We ran r2SCAN on orthorhombic CrAsS (Pca21, No. 29) and found that its total magnetic moment per atom is 1.0 μ_B/atom.

When monoclinic Y5CuW8O32 (C2, No. 5) is calculated with r2SCAN, the E_coh (SOC) is 6.58 eV/atom.

When CdSiP2 (I-42d) (+1.5% uniaxial strain along [100]) is calculated with r2SCAN, the calculated direct band gap is 1.547 eV. As measured, unstrained CdSiP2 (chalcopyrite, I-42d) has a smallest direct gap of 2.71 eV (90 K, thermoreflectance).

We ran HSEsol on orthorhombic IrPtSi2 (Pmc21, No. 26) (3 + 3 superlattice) and found that its cell volume per atom is 14 Å3/atom.

When As (Im-3m) is calculated with r2SCAN, the calculated E_g is 0.0 eV. As measured, As (amorphous) has a band gap of 1.18 eV (300 K).

We ran r2SCAN on monoclinic Na3Hg2RhO6 (C2/m, No. 12) and found that its formation energy is -1.0 eV/atom.

When orthorhombic ZrTaPd8 (Cmmm, No. 65) is calculated with PBEsol, the formation energy is -0.2 eV/atom.

We ran HSE06 on Ti3ReNi2 (P4/mmm) (+3% uniaxial strain along [100]) and found that its calculated E_g is 0.0 eV.

When Mg2AsN3 (Cmc21) is calculated with derived from AMSET without the carriers' screening of phonons (r²SCAN's bands fitted to HSE06's, with spin-orbit coupling), and from the phonons' Boltzmann equation (r²SCAN), the figure of merit zT at 900 K and optimal hole doping, with κ_l scaled from its 300 K value is 0.0467.

When rhombohedral CsLaSeS (R3m, No. 160) is calculated with r²SCAN+rVV10, the main component V_zz of the EFG tensor at Cs is -12.4 ×10²¹ V/m², the Cs-site field-gradient asymmetry parameter is 0.00, the magnitude of e²qQ/h at the Cs site is 1.03 MHz, the highest ν_NQR(Cs) is 0.221 MHz, the main component V_zz of the EFG tensor at La is 5.80 ×10²¹ V/m² and the La-site field-gradient asymmetry parameter is 0.00.

When NaInS2 (P3m1) is calculated with PBEsol, the orientationally averaged electronic relative permittivity ε_r,∞ is 5.520 and the orientationally averaged refractive index in the long-wavelength limit is 2.349.

We ran r2SCAN on tetragonal YRu2IrC (P4/mmm, No. 123) and found that its ε_2 at 0.5 eV excluding the intraband (Drude) term is 20, its ε_2 at 0.75 eV excluding the intraband (Drude) term is 29, its ε_2 at 1 eV excluding the intraband (Drude) term is 19, its ε_2 at 1.25 eV excluding the intraband (Drude) term is 13, its ε_2 at 1.5 eV excluding the intraband (Drude) term is 15 and its ε_2 at 2 eV excluding the intraband (Drude) term is 19.

When monoclinic CaCr3O(PO4)3 (P21/m, No. 11) is calculated with r²SCAN+U, the energy above the ground-state hull is 21 meV per atom and the theoretical density is 3.53 g/cm3.

We ran r2SCAN on rhombohedral CaNiCuZn (R3m, No. 160) and found that its main component V_zz of the EFG tensor at Ca is -3.57 ×10²¹ V/m², its Ca-site field-gradient asymmetry parameter is 0.00, its magnitude of e²qQ/h at the Ca site is 3.52 MHz, its highest ν_NQR(Ca) is 0.755 MHz, its main component V_zz of the EFG tensor at Ni is 3.12 ×10²¹ V/m² and its Ni-site field-gradient asymmetry parameter is 0.00.

When orthorhombic Ca3Pt3Cu (Cmcm, No. 63) is calculated with r2SCAN, the D(E_F) is 0.38 per eV per atom.

When orthorhombic LiInZrSe3 (Cmcm, No. 63) is calculated with r2SCAN, the formation energy is -1.2 eV/atom.

We ran PBE0 on N on O's site next to N on O's site in cubic Y2O3 (Ia-3) and found that its (2+/3+) level relative to the valence band maximum is 2.02 eV, its (+/2+) level relative to the valence band maximum is 3.43 eV and its (2-/+) level relative to the valence band maximum is 3.63 eV.

We ran r2SCAN on cubic V6AlGe (Pm-3, No. 200) and found that its μ_0M_s is 0.26 T and its spin polarisation at the Fermi level is -25 %.

We ran HSE06+D3(BJ) on a neutral S interstitial in In7GaSe6S2 (P3m1) (48-atom cell, from the pure elements) (remark: doubtful: it includes the strain energy of another functional's geometry) and found that its E_f is 0.6 eV.

When orthorhombic Ti2CrSi6 (C222, No. 21) is calculated with r2SCAN, the bulk modulus B is 167 GPa.

We ran r²SCAN+rVV10 on tetragonal Ag2ZnGeTe4 (I-4, No. 82) (at 300 K) and found that its lattice thermal conductivity (κ_l) along [100] is 1.2 W/m-K, its LTC along the b-axis is 1.2 W/m-K and its c-axis lattice thermal conductivity is 1.2 W/m-K.

We ran HSE06 with spin–orbit coupling on electrons in InTa(PO4)2 (C2/m) and found that its Seebeck coefficient α for a doping density of 1e+18/cm³ at 900 K is -745 uV/K, its Seebeck coefficient α for a doping density of 1e+19/cm³ at 900 K is -546 uV/K, its Seebeck coefficient α for a doping density of 1e+20/cm³ at 900 K is -349 uV/K and its Seebeck coefficient α for a doping density of 1e+21/cm³ at 900 K is -155 uV/K.

We ran PBEsol+DMFT on hexagonal Pd3In2Ge (P6/mmm, No. 191) and found that its maximum long-time d-shell magnetic moment in the paramagnetic phase is 0.018 Bohr magnetons, its max. instantaneous d moment is 0.716 Bohr magnetons and its quasiparticle mass enhancement is 1.023.

We ran r²SCAN+rVV10 with HSE06 band edges on Eu on Mg's site in MgGa2Se2S2 (R-3m) and found that its (0/+) level relative to the valence band maximum is 1.64 eV and its (0/+) level's depth below the conduction band minimum is 0.74 eV.

We ran r²SCAN+rVV10 on amorphous (Al2O3)0.61(Nb2O5)0.39 (remark: a learned potential made the glass) and found that its mass per unit volume is 3.94 g/cm3.

When a neutral zirconium vacancy defect in hexagonal ordered Hf0.5Zr0.5N (P-6m2, No. 187) (48-atom cell) is calculated with HISS, the density of states within about 0.4 eV of the Fermi energy is 0.197 states/eV per atom.

We ran PBEsol on cubic HfRu2Ge (Fm-3m, No. 225) and found that its Voigt-Reuss-Hill Poisson ratio ν_VRH is 0.303, its polycrystalline P-wave velocity is 5.475 km/s, its shear sound speed (polycrystalline) is 2.911 km/s and its Θ_D (elastic) is 394.7 K.

We ran DD-r²SCANH on monoclinic RbLiCd3O4 (Cm, No. 8) (+1% uniaxial strain along [010], other dimensions held) and found that its calculated direct band gap is 2.851 eV.

When trigonal NbW3Se7Te (P3m1, No. 156) is calculated with rev-vdW-DF2, the density of states within about 0.4 eV of the Fermi energy is 0.272 states/eV per atom.

When orthorhombic Pd2AuAl2 (Cmc21, No. 36) is calculated with r2SCAN, the ρ × λ (worst axis) is 16.5 ×10⁻¹⁶ Ω m².

When BaB2C2 (P4/mbm) is calculated with r2SCAN, the modulus of rigidity is 85 GPa and the Young's modulus E is 207 GPa.

When orthorhombic Ni3Pt (Pmmm, No. 47) is calculated with r2SCAN, the mean imaginary dielectric constant ε₂ due to interband transitions at wavelengths of 800 to 2500 nm is 40.